Calculated properties

the study of adsorption in HSE06+D4 (starting from r2SCAN's structures) predicts that a (110) slab of Nb5W4 [No. 139] has an E_ads(O) from HSE06+D4 of -2.41 eV, an E_ads(N) from HSE06+D4 of -2.51 eV and a HSE06-D4 adsorption energy of N relative to that of O of -0.10 eV.